Computed values

Within r2SCAN+rVV10, Ni3RuSb3 (P63/mmc) is found to have a volume of the unit cell (Z = 2) of 236.7 Å³.

Within DFT-r2SCAN, Y₂Zn₆Sn₃ (P-62m) is found to have a volume of the conventional unit cell (Z = 1) of 225.1 Å³ and a volume per atom of 20.46 Å³.

Within r2SCAN+rVV10, Sc₃TiO₆ (Ia-3) is found to have a unit-cell volume of 924.8 Å³ and a number of atoms in the cell of 80.

Within optB86b-vdW, H₂MgO₂ (Cm) is found to have a cell volume (20 atoms) of 155.6 Å³.

Within DFT-PBEsol, Mg₃AuCu₂ (P-3m1) is found to have a unit cell volume of 94.93 Å³, a number of atoms in the cell of 6 and a volume per atom of 15.82 Å³.

Within SevenNet-l3i5 (machine-learned potential), beta-Ga2O3 (C2/m) is found to have a volume of the conventional unit cell of 219.1 Å³ and a number of formula units Z of 4.

AlAg (R-3m) was studied in EAM (force field) (remark: doubtful: it relaxed to a cell whose proportions differ from the given one's by over 8%), where its volume of the unit cell (hexagonal axes) equals 99.87 Å³ and its number of formula units Z equals 3.

CdAlBTe₄ (I-4) was studied in HSEsol, where its cell volume V equals 386.8 Å³, its number of atoms in the cell equals 14 and its volume per atom equals 27.63 Å³.

K₂HgSiS₄ (I-42m) was studied in MS1, where its unit cell volume (16 atoms) equals 459.0 Å³.

HfTe₄ (P4/mcc) was studied in DFT-r2SCAN, where its volume of the unit cell (Z = 2) equals 322.8 Å³ and its volume per atom equals 32.28 Å³.

Li₂MgGa (F-43m) was studied in DFT-r2SCAN, where its cell volume equals 273.9 Å³, its number of atoms in the cell equals 16 and its volume per atom equals 17.12 Å³.

Within vdW-DF-cx, γ-Ag2WO4 (Fd-3m) is found to have a unit cell volume (56 atoms) of 806.4 Å³ and a volume per atom of 14.40 Å³.

GaAlO₃ (Cm) was studied in SevenNet-l3i5 (machine-learned potential), where its volume of the unit cell equals 206.1 Å³ and its number of formula units Z equals 4.

Within r2SCAN+rVV10, SrNdAuTe3 (Cmcm) is found to have a unit cell volume (Z = 4) of 749.8 Å³.

Within DFT-r2SCAN, Ag₂CuPS₄ (I-4) is found to have a unit-cell volume of 318.7 Å³ and a number of formula units Z of 2.

Within MACE-MPA-0 (machine-learned potential), Zr₃WCoRuSi₃ (Pm) is found to have a cell volume V of 143.1 Å³ and a number of atoms in the cell of 9.

Within DFT-HSE06, Sc₂SbBi (P6₃/mmc) is found to have a unit cell volume of 210.7 Å³, a number of formula units Z of 2 and a volume per atom of 26.33 Å³.

Within DFT-PBEsol, Sr3ZnO (Pm-3m) is found to have a volume of the unit cell of 132.6 Å³ and a number of atoms in the cell of 5.

YPd₂GeSi (P4/nmm) was studied in DFT-r2SCAN, where its volume of the unit cell (10 atoms) equals 177.2 Å³.

Within MACE-MPA-0 (machine-learned potential), AgBSe2 (I-42d) is found to have a volume of the unit cell (Z = 4) of 312.2 Å³ and a volume per atom of 19.52 Å³.

Within SevenNet-l3i5+D3(BJ) (machine-learned potential), CsReF₆ (R-3) is found to have a volume of the conventional unit cell (hexagonal axes, 24 atoms) of 434.0 Å³.

Within SCAN+rVV10, RhCuGa₂ (I-4m2) is found to have a unit cell volume of 105.2 Å³ and a number of atoms in the cell of 8.

Within HISS, In₄Ga₂As₃Sb₃ (P3m1) is found to have a unit-cell volume (Z = 1) of 351.2 Å³.

Within HSEsol, LiBa₂Sr₂AlMo₂O₁₂ (I4₁/amd) is found to have a volume of the conventional unit cell (Z = 8) of 1917 Å³.

Within r2SCAN+rVV10, AlGe₂Se (P-3m1) is found to have a unit-cell volume of 190.8 Å³, a number of formula units Z of 2 and a volume per atom of 23.85 Å³.

Within BEEF-vdW, Ti6NiBi2 (P-62m) is found to have a unit cell volume (9 atoms) of 167.7 Å³.

Within DFT-r2SCAN, Li2FeMoO6 (R3) is found to have a volume of the conventional unit cell (hexagonal axes) of 575.4 Å³ and a number of formula units Z of 6.

CsFeBr4 (Pnma) was studied in r2SCAN+U+rVV10, where its unit cell volume (Z = 4) equals 879.6 Å³ and its volume per atom equals 36.65 Å³.

Within PET-OMat-S (machine-learned potential), Be₂CdHgSe₄ (I-4) is found to have a volume of the conventional unit cell of 364.8 Å³ and a number of formula units Z of 2.

Within DFT-PBEsol, Al3P2N (P-4m2) is found to have a cell volume V of 196.6 Å³ and a number of atoms in the cell of 12.

Within AM05, B20 CoGe (P213) is found to have a unit cell volume of 95.17 Å³, a number of atoms in the cell of 8 and a volume per atom of 11.90 Å³.

Within HISS, SnGeO₄ (Pmmm) is found to have a unit-cell volume of 125.7 Å³ and a number of formula units Z of 2.